Within HSE06 + SOC, electron carriers in Lu2Ge2O7 (lutetium pyrogermanate) (C2/m) is found to have a Seebeck coefficient (1e+18 cm⁻³ doping, 900 K) of -523 μV K⁻¹, a Seebeck coefficient (1e+19 cm⁻³ doping, 900 K) of -326 μV K⁻¹ and a Seebeck coefficient (1e+20 cm⁻³ doping, 900 K) of -147 μV K⁻¹.